DFT results

AlNaRb₂As₂ (Ibam) was studied in r2SCAN+rVV10 shifted to the HSE06 gap, where its computed E_onset − E_g equals 0.29 eV, its direct absorption edge (α = 10 μm⁻¹) equals 2.71 eV, its direct absorption coefficient at 589 nm equals 0.80 per μm and its maximum theoretical PV efficiency for a 0.5-micrometer-thick absorber (direct absorption only) equals 16.7 %.
Within r²SCAN, Cr₄AgTl₃O₁₄ (C2/c) is found to have a mean Bader atomic volume of thallium of 27.4 Å³, a mean Bader atomic volume of silver of 17.4 Å³, a mean Bader atomic volume of chromium of 7.2 Å³ and a mean Bader atomic volume of oxygen of 15.6 Å³.
Within r²SCAN, HfY₅As₆ (C2/m) is found to have a ρ × λ (worst axis) of 37.2 ×10⁻¹⁶ Ω m².
Cu6CoF12 (P-1) was studied in r2SCAN+U, where its Drude plasma energy ħΩ_p equals 0.70 eV, its v_F,rms equals 0.77 ×10⁵ m/s, its interconnect figure of merit ρλ equals 81.5 ×10⁻¹⁶ Ω m², its ħω_p,min equals 0.50 eV, its ω_p,max equals 0.85 eV and its ρλ along the most favorable axis equals 57.1 ×10⁻¹⁶ Ω m².